With r2SCAN+rVV10, we obtain for amorphous Ge13Se87 (remark: a learned potential made the glass) a density of 4.188 g/cm³, a Young's modulus of 12.026 GPa, a mean coordination of 2.260, a mean bond length of 2.370 Å and a formation energy of -0.028 eV/atom.
With r2SCAN, we obtain for the manganese rhodium sulfide MnRh2S4 [Fd-3m, cubic] a rms displacement along one axis at 298 K (Mn) of 0.086 Å, a rms displacement along one axis at 298 K (Rh) of 0.066 Å and a rms displacement along one axis at 298 K (S) of 0.076 Å.